DFT (r2SCAN) predicts that AgP<sub>2</sub> (silver diphosphide) (P2<sub>1</sub>/c) has a total magnetic moment per atom of 0.0 μB/atom.
r²SCAN+rVV10 gives AgZn<sub>2</sub>F<sub>5</sub> (Cmcm) a total magnetic moment per atom of 0.0 μB/atom.
r²SCAN+U+rVV10 predicts that NaFe3Cl12 (R3c) has a total magnetic moment per atom of 0.8 μB/atom.
DFT (r2SCAN) predicts that Zr2V2GeSi (P4mm) has a total magnetic moment per atom of 0.0 μB/atom.
DFT (r2SCAN) gives Y<sub>4</sub>Rh<sub>9</sub>Si<sub>5</sub> (R-3m) a total magnetic moment per atom of 0.0 μB/atom.
HSE06+D3(BJ) predicts that CuSiO<sub>3</sub> (copper metasilicate) (Pmma) (-2.4% biaxial strain in the (001) plane) (remark: not the ground state) has a total magnetic moment per atom of 0.2 μB/atom.
DFT (r2SCAN) predicts that La<sub>8</sub>Sn<sub>5</sub>P (I-4) has a total magnetic moment per atom of 0.0 μB/atom.
r²SCAN+U predicts that Pu<sub>2</sub>BrCl<sub>4</sub> (R-3m) has a total magnetic moment per atom of 1.6 μB/atom.
r²SCAN+U predicts that Li2NiW2O8 (P-1) has a total magnetic moment per atom of 0.0 μB/atom.
DFT (r2SCAN) predicts that NbCr<sub>2</sub>Pt<sub>8</sub> (Immm) has a total magnetic moment per atom of 0.0 μB/atom.
DFT (r2SCAN) gives Y<sub>3</sub>B (I4/mmm) (remark: the magnetic order is undecided) a total magnetic moment per atom of 0.1 μB/atom.
DFT (r2SCAN) predicts that Mn<sub>2</sub>C (I4/mcm) has a total magnetic moment per atom of 1.1 μB/atom.